Task: estimate the r2SCAN+U result for YMnO₂(BO₃) (P3c1) (remark: the magnetic order is undecided).
Answer: maximum atomic magnetic moment μ_max 2.73 μB, saturation magnetization 0.40 T and energy change from FM to the most stable non-FM ordering 0.0 meV per magnetic atom